{"formula": "AuGa2AlSb4", "sg": "C2/m, #12", "xc": "HSE", "unit-cell volume (Z = 2) [Å³]": 383.2, "volume per atom [Å³]": 23.95}
{"formula": "AgCu5", "sg": "R32, #155", "xc": "r2SCAN+rVV10", "volume of the conventional unit cell (hexagonal axes) [Å³]": 221.5, "number of atoms in the cell": 18, "volume per atom [Å³]": 12.31}
{"formula": "GaTeI", "sg": "P-1, #2", "xc": "optPBE-vdW", "volume of the unit cell [Å³]": 225.6, "number of atoms in the cell": 6}
{"formula": "BaTiP2", "sg": "P4/nmm, #129", "xc": "r²SCAN", "unit cell volume [Å³]": 205.1, "number of formula units Z": 2}